DFT results

formula	space group	method	result
CaAg2SnF8	#10	r²SCAN + SOC	valence-band spin splitting 0.00 meV; α (VB spin splitting) 0.00 eV Å; spin splitting Δ_CB 0.00 meV; conduction-band spin-splitting coefficient α 0.00 eV Å
YAlO3	R-3c	r²SCAN + SOC	valence-band spin splitting 0.00 meV; α (VB spin splitting) 0.00 eV Å; spin splitting Δ_CB 0.00 meV; conduction-band spin-splitting coefficient α 0.00 eV Å
MgBr2·4H2O	#14	r²SCAN + SOC	valence-band spin splitting 0.00 meV; α (VB spin splitting) 0.00 eV Å; spin splitting Δ_CB 0.00 meV; conduction-band spin-splitting coefficient α 0.00 eV Å
LiAgHg2Br6	R-3	r²SCAN + SOC	valence-band spin splitting 0.00 meV; α (VB spin splitting) 0.00 eV Å; spin splitting Δ_CB 0.00 meV; conduction-band spin-splitting coefficient α 0.00 eV Å
BaLaAuTeS2	#63	r²SCAN + SOC	valence-band spin splitting 0.00 meV; α (VB spin splitting) 0.00 eV Å; spin splitting Δ_CB 0.00 meV; conduction-band spin-splitting coefficient α 0.00 eV Å
YZnAsO	R-3m	r²SCAN + SOC	valence-band spin splitting 0.00 meV; α (VB spin splitting) 0.00 eV Å; spin splitting Δ_CB 0.00 meV; conduction-band spin-splitting coefficient α 0.00 eV Å
Cs2AgAlSb2	#72	r²SCAN + SOC	valence-band spin splitting 0.00 meV; α (VB spin splitting) 0.00 eV Å; spin splitting Δ_CB 0.00 meV; conduction-band spin-splitting coefficient α 0.00 eV Å
Sr6Bi2PN	P21/c	r²SCAN + SOC	valence-band spin splitting 0.00 meV; α (VB spin splitting) 0.00 eV Å; spin splitting Δ_CB 0.00 meV; conduction-band spin-splitting coefficient α 0.00 eV Å
C14H4S12	P-1	r²SCAN + SOC	valence-band spin splitting 0.00 meV; α (VB spin splitting) 0.00 eV Å; spin splitting Δ_CB 0.00 meV; conduction-band spin-splitting coefficient α 0.00 eV Å
MgAs2Te4	#166	r²SCAN + SOC	valence-band spin splitting 0.00 meV; α (VB spin splitting) 0.00 eV Å; spin splitting Δ_CB 0.00 meV; conduction-band spin-splitting coefficient α 0.00 eV Å
BiSe2	#12	r²SCAN + SOC	valence-band spin splitting 0.00 meV; α (VB spin splitting) 0.00 eV Å; spin splitting Δ_CB 0.00 meV; conduction-band spin-splitting coefficient α 0.00 eV Å
NaZnSiO3(OH)	#19	r²SCAN + SOC	valence-band spin splitting 0.00 meV; spin splitting Δ_CB 0.00 meV
Ba3As2O6	#2	r²SCAN + SOC	valence-band spin splitting 0.00 meV; α (VB spin splitting) 0.00 eV Å; spin splitting Δ_CB 0.00 meV; conduction-band spin-splitting coefficient α 0.00 eV Å
Li2CdGeBr6	#146	r²SCAN + SOC	valence-band spin splitting 53 meV; α (VB spin splitting) 0.22 eV Å; spin splitting Δ_CB 0.00 meV; conduction-band spin-splitting coefficient α 0.06 eV Å
C12H15Cl2NO2S	#9	r²SCAN + SOC	valence-band spin splitting 2 meV; spin splitting Δ_CB 0.00 meV
KGaMo2O8	C2/c	r²SCAN + SOC	valence-band spin splitting 0.00 meV; α (VB spin splitting) 0.00 eV Å; spin splitting Δ_CB 0.00 meV; conduction-band spin-splitting coefficient α 0.00 eV Å
Ca3Pb(CO3)4	#155	r²SCAN + SOC	valence-band spin splitting 0.00 meV; spin splitting Δ_CB 82 meV; conduction-band spin-splitting coefficient α 0.21 eV Å
54R-ZnS	#160	r²SCAN + SOC	valence-band spin splitting 0.00 meV; spin splitting Δ_CB 0.00 meV
Sn3Te2Cl2	#12	r²SCAN + SOC	valence-band spin splitting 0.00 meV; α (VB spin splitting) 0.00 eV Å; spin splitting Δ_CB 0.00 meV; conduction-band spin-splitting coefficient α 0.00 eV Å
Y2O2(SO4)	C2/c	r²SCAN + SOC	valence-band spin splitting 0.00 meV; α (VB spin splitting) 0.00 eV Å; spin splitting Δ_CB 0.00 meV; conduction-band spin-splitting coefficient α 0.00 eV Å
K2SrVB5O12	#4	r²SCAN + SOC	valence-band spin splitting 0.00 meV; spin splitting Δ_CB 0.00 meV
C10H6Br6HgN2	C2/m	r²SCAN + SOC	valence-band spin splitting 0.00 meV; α (VB spin splitting) 0.00 eV Å; spin splitting Δ_CB 0.00 meV; conduction-band spin-splitting coefficient α 0.00 eV Å
chalcopyrite CuAlS2	I-42d	r²SCAN + SOC	valence-band spin splitting 0.00 meV; spin splitting Δ_CB 0.00 meV
CsTlAg2Cl4	I222	r²SCAN + SOC	valence-band spin splitting 0.00 meV; spin splitting Δ_CB 0.00 meV
C28H36N2O4S2	P-1	r²SCAN + SOC	valence-band spin splitting 0.00 meV; α (VB spin splitting) 0.00 eV Å; spin splitting Δ_CB 0.00 meV; conduction-band spin-splitting coefficient α 0.00 eV Å
Cs2AuIF8	#71	r²SCAN + SOC	valence-band spin splitting 0.00 meV; α (VB spin splitting) 0.00 eV Å; spin splitting Δ_CB 0.00 meV; conduction-band spin-splitting coefficient α 0.00 eV Å
Tl3Ca2Cl7	#65	r²SCAN + SOC	valence-band spin splitting 0.00 meV; α (VB spin splitting) 0.00 eV Å; spin splitting Δ_CB 0.00 meV; conduction-band spin-splitting coefficient α 0.00 eV Å
Re4Si7	Cm	r²SCAN + SOC	valence-band spin splitting 26 meV; α (VB spin splitting) 0.50 eV Å; spin splitting Δ_CB 51 meV
RaPbZrTiO6	#99	r²SCAN + SOC	valence-band spin splitting 0.00 meV; spin splitting Δ_CB 0.00 meV
Cs2LaLuS4	#164	r²SCAN + SOC	valence-band spin splitting 0.00 meV; α (VB spin splitting) 0.00 eV Å; spin splitting Δ_CB 0.00 meV; conduction-band spin-splitting coefficient α 0.00 eV Å
C8H10BrN3O2	#9	r²SCAN + SOC	valence-band spin splitting 0.00 meV; spin splitting Δ_CB 1 meV
CaSn2F6	#2	r²SCAN + SOC	valence-band spin splitting 0.00 meV; α (VB spin splitting) 0.00 eV Å; spin splitting Δ_CB 0.00 meV; conduction-band spin-splitting coefficient α 0.00 eV Å